{"compound": "PrNdPm2N4", "space_group": "P2/m", "method": "r2SCAN", "heat of formation [eV per atom]": -1.6}
{"compound": "europium(II,III) sulfide (Eu3S4)", "space_group": "I-43d", "method": "r2SCAN0", "theoretical minimum vertical gap between the valence and conduction bands [eV]": 0.32, "lab value": "optical gap = 1.7 eV (Th3P4 type, optical absorption edge)"}
{"compound": "MnAt2", "space_group": "C2/m", "method": "HSE06+D3(BJ)", "theoretical Eg [eV]": 2.8}
{"compound": "K3Ce2AcSe6", "space_group": "C2/m", "method": "HSE06", "theoretical minimum vertical gap between the valence and conduction bands [eV]": 3.31}
{"compound": "VCrMn", "space_group": "I4mm", "method": "r2SCAN + SOC", "orbital moment μL of V for spins parallel to the c axis [μ_B]": -0.019, "mL(V) with spins along the a direction [μ_B]": -0.020}
{"compound": "W2SeS3", "space_group": "Pm", "system": "electron carriers", "method": "HSE06 + SOC", "thermoelectric power (TEP) at 600 K with doping of 1e+18 per cubic centimetre [μV/K]": -621, "thermoelectric power (TEP) at 600 K with doping of 1e+19 per cubic centimetre [μV/K]": -424, "thermoelectric power (TEP) at 600 K with doping of 1e+20 per cubic centimetre [μV/K]": -240, "thermoelectric power (TEP) at 600 K with doping of 1e+21 per cubic centimetre [μV/K]": -114}
{"compound": "Xe(100) [Fm-3m]/RuTe2(100) [Pa-3] heterointerface", "method": "r2SCAN+rVV10 with HSE06 band edges", "Ev(Xe) - Ev(RuTe2) [eV]": -3.03, "Ec(Xe) - Ec(RuTe2) [eV]": 3.24}
{"compound": "In8As7P", "space_group": "F-43m", "method": "r2SCAN+rVV10", "mean αL (100 K) [×10⁻⁶ K⁻¹]": 2.1, "mean αL (200 K) [×10⁻⁶ K⁻¹]": 4.4, "mean αL (300 K) [×10⁻⁶ K⁻¹]": 5.1, "mean αL (400 K) [×10⁻⁶ K⁻¹]": 5.4, "mean αL (500 K) [×10⁻⁶ K⁻¹]": 5.5, "mean αL (700 K) [×10⁻⁶ K⁻¹]": 5.6}
{"compound": "MgHfPt2Al2", "space_group": "P-3m1", "method": "r2SCAN", "Fermi-level DOS projected onto Hf 5d orbitals (per eV per Hf atom)": 0.96, "Fermi-level DOS projected onto Pt 5d orbitals (per eV per Pt atom)": 0.22, "Fermi-level DOS projected onto Al 3p orbitals (per eV per Al atom)": 0.34}
{"compound": "Fm-3m TiN(100) on I-42d CuBSe2(110)", "method": "r2SCAN+rVV10", "minimum interfacial distance [Å]": 2.72, "interface dipole (ID) [eV]": -1.07}
{"compound": "Eu2Zn2O2SeS", "space_group": "P3m1", "method": "r2SCAN", "V/N [Å³/atom]": 19}
{"compound": "CuInTeS", "space_group": "I212121", "method": "r2SCAN + SOC", "remark": "The undoped crystal's own electrons and holes change the coefficient by 10 μV/K or more up to 10¹⁸ per cm³ at 300 K, up to 10¹⁹ at 600 K and up to 10²⁰ at 900 K, and the second set's often at heavier doping and lower temperature too. Those values, of which some even have their sign reversed, hang on the gap, and on giving electrons and holes the same relaxation time. r2SCAN usually makes a gap too narrow. HSE06 gives these bands a gap of 0.71 eV", "intrinsic σ/τ along c at 300 K [×10¹⁸ per Ω m s]": 0.037, "intrinsic σ/τ along c at 600 K [×10¹⁸ per Ω m s]": 0.46, "intrinsic σ/τ along c at 900 K [×10¹⁸ per Ω m s]": 1.4}